Simulation summary

Q: What does DFT-r2SCAN give for AlZrTe2 [P-3m1]?
A: The net moment is 0.00 μB/formula unit.

Q: What does r2SCAN+D4 give for zinc blende silver iodide?
A: The magnetic moment is 0.00 μB/formula unit.

Task: estimate the DFT-r2SCAN result for orthorhombic ThMnSe3 [Cmcm, orthorhombic].
Answer: total spin moment 0.00 μB per formula unit

Q: What does DFT-r2SCAN give for hexagonal RbCsO2 [P63/mmc, hexagonal]?
A: The total spin moment is 0.00 μB/formula unit.

Task: estimate the DFT-r2SCAN result for tetragonal Cr2ScLiSi2 [P4mm, tetragonal].
Answer: net magnetic moment 0.00 μB/formula unit

Q: What does PBE+U give for CaFeReO6 [Pc]?
A: The total magnetic moment per formula unit is 0.00 μB.

Q: What does DFT-r2SCAN give for orthorhombic SnZrNa2S4 [Cmmm, orthorhombic]?
A: The total magnetic moment per formula unit is 0.00 μB.

Q: What does DFT-r2SCAN give for tetragonal Sn2Ni2La [I4/mmm, tetragonal]?
A: The total magnetic moment is 0.00 μB/formula unit.